Computed values

Within r²SCAN+rVV10, B1 calcium selenide is found to have a unit cell volume (Z = 4) of 207.5 Å³.